Computed values

At the DFT-r2SCAN level, a neutral gold-site vacancy (VAu) in Ca4MgAu [F-43m, no. 216] (Au-rich) shows an E_f (unrelaxed) of 2.16 eV.
According to DFT-r2SCAN, a neutral phosphorus-site vacancy (VP) in CdSiAsP [I212121, no. 24] (P-rich) has an E_f (unrelaxed) of 3.43 eV.
At the r²SCAN+rVV10 level, a neutral Se vacancy in MgZnSe2 [R3m] (site 3a at 0 0 0.62, Se-rich) shows an E_f (unrelaxed) of 4.69 eV and a Δμ_tot of 0.0 μ_B.
At the r²SCAN+rVV10 level, a neutral chlorine-site vacancy (VCl) in Tl10Hg3Cl16 [I4/m, no. 87] (site 4e at 0 0 0.1, Cl-rich) shows an E_f (unrelaxed) of 2.80 eV and a Δμ_tot of 1 μ_B.